Cmcm Fe3Al2Si4(001) on R-3m MgCN2(01-12) by r2SCAN+rVV10 with HSE06 band edges (remark: this method failed a lab check: a barrier's change between two metals on one substrate) → electron barrier 1.32 eV, hole barrier 3.70 eV
Ca5Al5Bi [P-6m2] by DFT-r2SCAN → states at the Fermi level per eV per atom of its element (Ca 3d) 0.11, states at the Fermi level per eV per atom of its element (Al 3p) 0.14, states at the Fermi level per eV per atom of its element (Bi 6s) 0.008, states at the Fermi level per eV per atom of its element (Bi 6p) 0.022
orthorhombic Y3Rh2Si2 [Pbcm, orthorhombic] by DFT-r2SCAN → states at the Fermi level per eV per atom of its element (Y 4d) 0.61, states at the Fermi level per eV per atom of its element (Rh 4d) 0.30, states at the Fermi level per eV per atom of its element (Si 3p) 0.25
triclinic Bi2CrPaO6 [P1, triclinic] by DFT-HSE06 → sizes of the largest moments within atomic spheres (Cr) 2.67 μB
monoclinic SrFe2O4 [P21/m, monoclinic], T = 300 K by r2SCAN+U → frequency below which heat is carried in 100 nm grains (50%) 90 cm-1, frequency below which heat is carried in 100 nm grains (90%) 239 cm-1
Ba2Mg15Zn2 [R-3m] by DFT-r2SCAN → unscreened plasma energy of free electrons 3.24 eV, least unscreened plasma energy over polarisations 3.02 eV, lowest plasmon 9.98 eV, plasmonic quality −ε1/ε2 at 633 nm 1.2, sunlight absorbed by an opaque piece 23 %, daylight through a 10 nm film 23 %
orthorhombic Mn3Co4Ge6 [Cmm2, orthorhombic] by r2SCAN+SOC → spin magnetisation 0.70 T
Zr2MnPd [P4/mmm] by DFT-r2SCAN → unscreened plasma energy of free electrons 4.56 eV, least unscreened plasma energy over polarisations 3.95 eV, lowest plasmon 13.50 eV, plasmonic quality −ε1/ε2 at 633 nm 0.25, sunlight absorbed by an opaque piece 41 %, daylight through a 10 nm film 26 %